1. RbAlP₂O₇ (P-1): r²SCAN shifted to the HSE06 gap onset of direct absorption at 1 per μm 8.50 eV, calculated onset above band gap 1.26 eV, onset of direct absorption at 10 per μm 9.51 eV, direct absorption at 589 nm 0.00 per μm, efficiency of an ideal solar cell 0.5 μm thick by direct absorption 0.0 %
2. BaCu2CdF8 (I422): r²SCAN net moment 0.00 μB/atom